Computed values

* Fe3Al2Si3 [P-1], Al and Si on each other's sites, charge: 0: r2SCAN meta-GGA energy cost of swapping two nearby atoms 0.26 eV
* Mn₄Ta₂O₉ [No. 165], Mn–Ta antisite pair, charge: 0: r2SCAN+U energy cost of swapping two nearby atoms 1.48 eV
* Hg2GeSiP4 [I-4], Ge and Si on each other's sites, charge: 0: r2SCAN meta-GGA energy cost of swapping two nearby atoms 0.03 eV
* beta-Li₃PO₄, O–P antisite pair, charge: 0: r2SCAN meta-GGA (remark: ends as another defect, in which an exchanged atom lies far from the site that it was given) energy cost of swapping two nearby atoms 14.34 eV
* chalcopyrite ZnSnSb₂, Sn–Zn antisite pair, charge: 0: r2SCAN+rVV10 energy cost of swapping two nearby atoms 0.53 eV
* Hf₃Al₃C₅ [No. 194], Al–Hf antisite pair, charge: 0: r2SCAN meta-GGA energy cost of swapping two nearby atoms 3.07 eV
* Cu₃GeO₂(PO₄)₂ [No. 11], Cu–Ge antisite pair, charge: 0: r2SCAN meta-GGA energy cost of swapping two nearby atoms 2.57 eV
* ZnIn₂SnAs₄ [No. 121], In–Sn antisite pair, charge: 0: r2SCAN+rVV10 energy cost of swapping two nearby atoms 0.13 eV
* L12 NbRu₃ [No. 221], Nb–Ru antisite pair, charge: 0: r2SCAN meta-GGA energy cost of swapping two nearby atoms 1.04 eV
* Sr2Pt2In [C2/c], In and Pt on each other's sites, charge: 0: r2SCAN meta-GGA energy cost of swapping two nearby atoms 1.37 eV